DFT results

r²SCAN+rVV10 shifted to the HSE06 gap run on C22H16CoN14S2 (space group P-1) finished: n(589 nm) at 14° from the a axis = 1.67, 589 nm refractive index along an indicatrix axis inclined at 18° to b = 1.81, refractive index (589 nm, 10° from c) = 1.98
r2SCAN run on Ra4Au3 (space group C2/m) finished: plasma frequency ω_p = 2.50 eV, √⟨v_F²⟩ = 4.40 ×10⁵ m/s, ρ·λ = 36.0 ×10⁻¹⁶ Ω m², ω_p,min = 2.15 eV, maximum plasma energy ħω_p = 2.75 eV, ρλ along the most favorable axis = 30.6 ×10⁻¹⁶ Ω m²
r²SCAN+rVV10 run on PtC10N2H8Cl2F2 (space group P-1) finished: modulus of the chlorine nuclear quadrupole coupling e²Qq/h = 41.2 MHz, max. NQR freq. (Cl) = 20.7 MHz, zz component of the F electric-field-gradient tensor in its principal axis system = 27.9 ×10²¹ V/m², fluorine electric field gradient (EFG) asymmetry parameter = 0.18
r2SCAN run on Rh4RuTa5 (space group P4/mmm), 99Ru nuclear gamma resonance (NGR) spectrum finished: ruthenium isomer shift referenced to metallic ruthenium = 0.10 mm/s, Ru quadrupole coupling constant = 0.52 mm/s, zz component of the Ru electric-field-gradient tensor in its principal axis system = 6.72 ×10²¹ V/m², ruthenium electric field gradient (EFG) asymmetry parameter = 0.00
r2SCAN run on Nb2Ta3Ti2 (space group C2/m) finished: ⟨V_Bader⟩(Ti) = 11.8 Å³, ⟨V_Bader⟩(Ta) = 21.1 Å³, ⟨V_Bader⟩(Nb) = 18.6 Å³
r²SCAN+U run on Y2FeNpO8 (space group Cmmm) finished: effective mass of holes in the a direction = 1.6 m_e, hole mass parallel to the c-axis = 3.9 m_e, m_h* along b = 17 m_e
r2SCAN run on Sc2ZrAg (space group Imm2) finished: zz component of the Zr electric-field-gradient tensor in its principal axis system = 11.4 ×10²¹ V/m², zirconium electric field gradient (EFG) asymmetry parameter = 0.01, modulus of the zirconium nuclear quadrupole coupling e²Qq/h = 48.6 MHz, max. NQR freq. (Zr) = 14.6 MHz, zz component of the Ag electric-field-gradient tensor in its principal axis system = 4.04 ×10²¹ V/m², silver electric field gradient (EFG) asymmetry parameter = 0.19
r2SCAN run on Mg5Pd3 (space group P-62m) finished: Pd 4d PDOS at E_F (states/eV/Pd atom) = 0.13
r2SCAN run on HfO12Pb4Ti3 (space group I4mm) finished: magnetic moment per atom = 0.00 μB per atom
r2SCAN run on AgPd6Zn (space group P4/mmm) finished: real permittivity ε′ at 633 nm = -10, dielectric loss factor ε″ at 633 nm wavelength = 17
AM05 run on Nb3CrC4 (space group Pm-3m) finished: average DOS within approximately ±0.4 eV of the Fermi level = 0.443 states/eV per atom, spin polarisation near the Fermi level = 17.88 %, largest on-site spin moment = 1.858 μ_B
r²SCAN+rVV10 run on C2H18MgN2O12S2 (space group P-1) finished: modulus of the sulfur nuclear quadrupole coupling e²Qq/h = 1.84 MHz, max. NQR freq. (S) = 0.956 MHz
PBEsol+D3(BJ) run on MgS2Zn (space group Pmc2_1), -1.2% [010] uniaxial strain finished: CBM effective mass = 0.21 m_e
HSEsol run on CuPb11Sn4Te16 (space group P1) finished: calculated band-gap energy = 0.00 eV
r2SCAN run on Hf4Ni3Pt (space group Pmm2) finished: lightness (L*) = 77, a* = 1, color parameter b* = 2, C*_ab = 2
r²SCAN+rVV10 run on Cr2S6Ta (space group C2/m) finished: formation energy per atom = -0.95 eV atom⁻¹